Computed values

r²SCAN+U+rVV10 gives BeInVF6 (P1) a hole mass within layers of 5.7 m_e, a hole density of states mass of 6.3 m_e, an effective density of valence states at 300 K of 4e+20 per cm³, a distance to the next valence band of its spin of 0.09 eV and a distance to the valence top of the other spin of 0.27 eV.
r²SCAN+U+rVV10 predicts that V2O3(OH)2 (C2/m) has a hole mass within layers of 3.2 m_e, a hole density of states mass of 7.7 m_e, an effective density of valence states at 300 K of 5.3e+20 per cm³, a distance to the next valence band of its spin of 0.05 eV and a distance to the valence top of the other spin of 1.32 eV.
r²SCAN+rVV10 gives Cs8CmO6 (P-1) a hole mass within layers of 25 m_e, a hole density of states mass of 12 m_e, an effective density of valence states at 300 K of 1e+21 per cm³, a distance to the next valence band of its spin of 0.05 eV and a distance to the valence top of the other spin of 0.71 eV.
r²SCAN+U+rVV10 predicts that NiF3 (P2/m) has a hole mass within layers of 5.1 m_e, a hole density of states mass of 13 m_e, an effective density of valence states at 300 K of 1.2e+21 per cm³, a distance to the next valence band of its spin of 0.00 eV and a distance to the valence top of the other spin of 0.01 eV.